When KLi2ScI6 (R3) is calculated with r2SCAN+rVV10, the cell volume V (hexagonal axes) is 1057 Å³ and the number of atoms in the cell is 30.
We ran PET-OMAD-S (machine-learned potential) on LaY2NC2 (P-3m1) and found that its cell volume V is 99.24 Å³ and its number of atoms in the cell is 6.
When V4NiRh3 (Amm2) is calculated with PET-OMat-S (machine-learned potential), the cell volume V (16 atoms) is 213.0 Å³.
When V3S2 (I4/mmm) is calculated with r2SCAN+D3(BJ), the cell volume V (Z = 2) is 142.7 Å³ and the volume per atom is 14.27 Å³.
When CsLiSn4Cl10 (I422) is calculated with DFT-PBEsol, the cell volume V (32 atoms) is 850.8 Å³.
We ran r2SCAN+U on Ga7Ti8RuF48 (P-1) and found that its cell volume V (Z = 1) is 807.0 Å³.
We ran PET-OMat-S (machine-learned potential) on SiO2 (silica) (Ama2) and found that its cell volume V (24 atoms) is 377.5 Å³.
When Ni2ZrGe2 (I4/mmm) is calculated with hybrid DFT (HSE06), the cell volume V is 145.8 Å³ and the number of atoms in the cell is 10.
When SnGe2SiO8 (Immm) is calculated with SevenNet-0 (machine-learned potential), the cell volume V is 240.8 Å³ and the number of formula units Z is 2.
We ran r2SCAN+U on SrFe4O7 (P-31m) and found that its cell volume V is 320.6 Å³ and its number of atoms in the cell is 24.
When Pt3CoCu6Al2 (Cm) is calculated with SevenNet-0 (machine-learned potential), the cell volume V is 318.1 Å³, the number of formula units Z is 2 and the volume per atom is 13.26 Å³.
When Ti4TaC2N3 (R3m) is calculated with PET-MAD-S 1.6 (machine-learned potential), the cell volume V (hexagonal axes) is 300.7 Å³ and the number of formula units Z is 3.